r2SCAN meta-GGA predicts that AcNaS2 [I4_1/amd] has a net magnetic moment of 0.00 μB per formula unit.